Computed values

cubic HfWIn₄ (No. 216)
functional: PET-OMat-S (machine-learned potential)
remark: without LO-TO splitting
top zone-centre optical mode: 279 cm^-1

monoclinic La₂Fe₂Al₂C (No. 12), (001) plane strained biaxially by +1.6%, remaining dimensions unchanged
functional: SevenNet-l3i5 (machine-learned potential)
remark: without LO-TO splitting
top zone-centre optical mode: 816 cm^-1

tetragonal ordered Mg₀.₅Cd₀.₂₅Hg₀.₂₅Se (No. 121)
functional: LDA
remark: without LO-TO splitting
top zone-centre optical mode: 292 cm^-1

trigonal SrSbBiO₆ (No. 149)
functional: SevenNet-0 (machine-learned potential)
remark: without LO-TO splitting
top zone-centre optical mode: 579 cm^-1